First-principles data

formula & symmetry & theory & energy above the hull (EAH) [meV/atom] & E_coh per atom [eV atom⁻¹] & DOS at EF [per eV per atom] & bare electronic specific heat coefficient γ [mJ/(mol K²)] & ρ [g/cm^3] & formation energy per atom including spin-orbit coupling [eV atom⁻¹] \\
\hline
Rh2AuIn & P4/mmm, tetragonal & r2SCAN meta-GGA & 82 & 4.36 & 0.66 & 6.24 & 13.41 & -0.196 \\